Simulation summary

## ZnHoCsTe3 (space group Cmcm, No. 63)
SCAN results
formation energy: -1.22 eV/atom

## IrCa3O6 (space group R-3, No. 148)
DFT (r2SCAN) results
largest atomic moment: 1.22 μB
magnetisation: 0.00 T
lead of parallel spins over the best other order: -22 meV per magnetic atom

## CoCaSi2O6 (space group C2/c, No. 15)
r2SCAN+U results
free path beyond which half of the heat is carried at 300 K by the Boltzmann equation in r2SCAN+U: 22.4 nm
share of the heat-carrying phonons' scattering that is by four-phonon collisions at 300 K by the Boltzmann equation in r2SCAN+U: 7.2 %
rise in the lattice thermal conductivity in r2SCAN+U at 300 K with one isotope of each element: 0.46 %

## melt-quenched amorphous Sn18.9Si9.6In5.8O65.7
r2SCAN+rVV10 results
remark: a learned potential made the glass
density: 5.426 g/cm³
Young's modulus: 102.161 GPa
mean coordination of the cations: 5.240
mean bond length: 1.986 Å
formation energy: -2.053 eV/atom

## LiScU2O4Cl8 (space group C2)
r2SCAN+rVV10 results
bulk modulus: 17 GPa

## RhSbSe (space group Pca21, No. 29)
DFT (r2SCAN) results
electron mass (along a): 0.79 m_e
electron mass (along c): 0.93 m_e
electron mass (along b): 1.2 m_e

## V2CaK2O7 (space group P-1, No. 2), mobile holes (h⁺)
HSE06 + spin-orbit coupling results
remark: The holes are so heavy that they may hop rather than move in bands, which the calculation assumes
Seebeck coefficient at 300 K (doping 1e+18 per cm³): 713 μV/K
Seebeck coefficient at 300 K (doping 1e+19 per cm³): 514 μV/K
Seebeck coefficient at 300 K (doping 1e+20 per cm³): 316 μV/K
Seebeck coefficient at 300 K (doping 1e+21 per cm³): 118 μV/K

## GaNi7P2 (space group I4/mmm, No. 139)
WC results
remark: doubtful: it includes the strain energy of another functional's geometry
formation energy: -0.46 eV/atom

## RuNi4Mo (space group C2/m, No. 12)
DFT (r2SCAN) results
site moments (Mo): -0.04 μB
site moments (Ru): 0.37 μB

## W2TaC2 (space group P63/mmc, No. 194)
DFT (PBEsol) results
density: 15.46 g/cm³
mean distance to the nearest neighbour: 2.125 Å
lattice constant a: 3.062 Å
lattice constant c: 15.16 Å
mean distance from the W site to its 3 nearest neighbours: 2.100 Å

## Ga4Pd2Y (space group Pnma, No. 62)
DFT (r2SCAN) results
mean Bader basin volume (Y): 15.4 Å³
mean Bader basin volume (Pd): 20.5 Å³
mean Bader basin volume (Ga): 16.1 Å³

## InSiO3 (space group P-31m, No. 162), point defect Va_Si
r2SCAN with HSE06 band edges results
remark: further charges may be stable
emission width at 300 K (hole capture at charge -3): 0.43 eV

## SnS monolayer supported on ZrN (100)
r2SCAN+rVV10 results
unrelaxed work of separation: 0.991 J/m²
spacing: 2.95 Å
work function of the contact: 2.22 eV
change of vacuum level on adding the sheet: 1.12 eV

## Pd5CrAs (space group P4/mmm, No. 123)
DFT (PBEsol) results
remark: not the ground state
theoretical band gap: 0.00 eV

## GaZn2Pt4Hf (space group P4/mmm, No. 123)
DFT (r2SCAN) results
field gradient's asymmetry (Hf): 0.00
field gradient Vzz (Ga): 1.67 ×10²¹ V/m²
field gradient's asymmetry (Ga): 0.00

## C13H16ClNOS (space group P-1, No. 2)
r2SCAN+rVV10 results
electron mass (at 7° from b): 6.2 m_e
electron mass (at 9° from the normal to the ab plane): 34 m_e

## AgTaO7Se2 (space group Cmcm, No. 63)
r2SCAN+rVV10 results
elastic constant (C44): 59.8 GPa
elastic constant (C55): 46.0 GPa
elastic constant (C66): 36.0 GPa

## BiLiGe2O6 (space group C2/c, No. 15)
DFT (r2SCAN) results
mean Bader charge (Li): 0.91 e
mean Bader charge (Bi): 2.02 e
mean Bader charge (Ge): 2.50 e
mean Bader charge (O): -1.32 e

## usovite-type V2CuCaBa2F14
hybrid DFT (HSE06) results
theoretical band gap: 3.30 eV

## V5CuBiAg5Cs12Te24 (space group F222, No. 22)
r2SCAN+rVV10 results
formation energy: -0.71 eV/atom

## ordered Ga0.25Al0.75As (space group P-43m, No. 215)
DFT (r2SCAN) results
bulk over shear modulus: 1.65
longitudinal sound speed: 5.76 km/s
transverse sound speed: 3.33 km/s
mean sound speed: 3.70 km/s
Debye temperature: 388 K
minimum lattice thermal conductivity: 0.86 W/(m K)

## hexagonal Y2O2S (space group P-3m1)
DFT (r2SCAN) results
field gradient Vzz (Y): 1.15 ×10²¹ V/m²
field gradient's asymmetry (Y): 0.00
field gradient Vzz (O): -1.59 ×10²¹ V/m²
field gradient's asymmetry (O): 0.00
quadrupole coupling size (O): 0.986 MHz
highest NQR line (O): 0.296 MHz

## melt-quenched amorphous In36.2Hf3.1O60.6
r2SCAN+rVV10 results
remark: a learned potential made the glass
density: 7.16 g/cm³

## C7H13Cl2Mo2NO6 (space group P-1, No. 2)
r2SCAN + spin-orbit coupling results
valence spin splitting: 0.00 meV
valence spin splitting coefficient α: 0.00 eV Å
conduction spin splitting: 0.00 meV
conduction spin splitting coefficient α: 0.00 eV Å